crystal, space group, case, method, result
perovskite Ti3AlC, -, "zinc on the aluminum site, site fraction 1/8", PBEsol, N(E) within ~0.4 eV of EF 0.633 states/eV per atom
Ni3PdRu4Bi8, P-3m1, -, PBEsol, N(E) within ~0.4 eV of EF 0.688 states/eV per atom
Sc2PBi, R-3m, "hafnium on the scandium site, site fraction 1/14", r2SCAN, N(E) within ~0.4 eV of EF 0.358 states/eV per atom
UAsTe, P4/nmm, "neutral uranium vacancy, 24-atom simulation cell", PBEsol, N(E) within ~0.4 eV of EF 1.929 states/eV per atom; spin polarization ratio near the Fermi energy 79.85 %; total spin magnetic moment of the cell 13.62 μB; maximum atom-resolved spin moment 1.886 μB